Li13Sb3Te2 in I4/mmm by DFT-PBEsol → volume of the conventional unit cell (Z = 2) 680.4 Å³
bixbyite In2O3 in Ia-3 by r²SCANh → conventional cell volume 1038 Å³, number of atoms in the cell 80
SnO2 in P3221 by PET-MAD-S 1.6 (machine-learned potential) → conventional cell volume (Z = 3) 150.9 Å³
NiPtCoFe in Pmm2 by DFT-PBEsol → cell volume 47.75 Å³, number of atoms in the cell 4
VNa2KSe4 in I-42m by WC → cell volume V 459.1 Å³, number of atoms in the cell 16, volume per atom 28.69 Å³
K2Hg3Ge2Se8 in C2 by DFT-PBE → unit cell volume (Z = 2) 954.9 Å³, volume per atom 31.83 Å³
α-Al3Y by BEEF-vdW → volume of the unit cell 157.1 Å³, number of atoms in the cell 8
SnC in P3m1 by rVV10 → cell volume V 104.9 Å³, number of formula units Z 3
NiRuP in P-62m by MACE-MPA-0 (machine-learned potential) → unit cell volume (Z = 3) 106.1 Å³
AuCdO2 in P-1 by DFT-r2SCAN → unit-cell volume 115.4 Å³, number of formula units Z 2, volume per atom 14.43 Å³
Al2GaAs3 in P3m1 by DFT-PBE → conventional cell volume 283.4 Å³, number of atoms in the cell 12, volume per atom 23.62 Å³
Y6C2NO3 in C2/m by DFT-PBEsol → unit cell volume (Z = 2) 348.6 Å³
GeSi11 in Cm by DFT-r2SCAN → volume of the conventional unit cell (Z = 2) 487.2 Å³
Tl2O in R-3m by vdW-DF3-opt2 → unit cell volume (hexagonal axes, Z = 6) 419.4 Å³, volume per atom 23.30 Å³
Co9Ge4B2 in I-42m by DFT-r2SCAN → conventional cell volume 320.7 Å³, number of atoms in the cell 30, volume per atom 10.69 Å³
Al2CuRu in P4/mmm by DFT-PBE → volume of the conventional unit cell (4 atoms) 54.10 Å³
SrPt3Sb in I4mm by DFT-r2SCAN → unit cell volume 211.4 Å³, number of atoms in the cell 10
Hg3Mg3Se4Te2 in P3m1 by PET-OMat-S (machine-learned potential) → unit cell volume 370.9 Å³, number of atoms in the cell 12
Ag2Y3Ca in Pmc21 by DFT-r2SCAN → volume of the conventional unit cell (Z = 2) 334.2 Å³
ScBa3Se4F in I4/mcm by DFT-r2SCAN → unit cell volume (Z = 4) 1079 Å³
NiBe12 in I4/mmm by DFT-PBE → volume of the conventional unit cell (26 atoms) 213.4 Å³
BiErBa2O6 in Fm-3m by LDA+U → volume of the unit cell 607.1 Å³, number of formula units Z 4, volume per atom 15.18 Å³
Lu2PbO4 in Cmcm by r²SCAN+rVV10 → volume of the unit cell (Z = 4) 400.7 Å³
ZrScN in P-6m2 by DFT-PBEsol → cell volume (6 atoms) 92.70 Å³